Task: estimate the GGA-PBEsol result for AlIn2O6Sc in P-6m2, #187.
Answer: cell volume (Z = 1) 118.4 Å³

Q: What does LDA give for Sr2N in R-3m?
A: The conventional cell volume (hexagonal axes, Z = 3) is 241.2 Å³.

Task: estimate the GGA-PBEsol result for Ca2GaO6Ta in I4/m, #87.
Answer: volume of the unit cell 230.4 Å³ and number of formula units Z 2

Task: estimate the GGA-PBEsol result for AlIrMgRh in F-43m, #216.
Answer: unit-cell volume 220.1 Å³ and number of formula units Z 4

Task: estimate the PET-MAD-S 1.6 (machine-learned potential) result for ordered Sc0.5In0.5N in P-3m1, #164.
Answer: unit cell volume 142.9 Å³, number of atoms in the cell 12 and volume per atom 11.91 Å³

Task: estimate the vdW-DF3-opt2 result for phosphoric acid in P21/c, #14.
Answer: volume of the unit cell (32 atoms) 311.7 Å³

Q: What does HSE06 give for B-Ta2O5 in C2/c?
A: The cell volume V is 336.5 Å³ and the number of formula units Z is 4.

Task: estimate the r²SCAN result for alpha-germanium telluride.
Answer: unit cell volume (hexagonal axes) 167.9 Å³ and number of atoms in the cell 6